DFT results

According to r2SCAN+rVV10 with HSE06 band edges, a Mg(Al) center in AlGaSb2 (No. 160) (in the growth regime where the defect forms most readily) has an energy of formation for net charge 0 with the electron chemical potential at the VBM of 0.90 eV and an energy of formation for net charge -1 with the electron chemical potential at the VBM of 0.93 eV.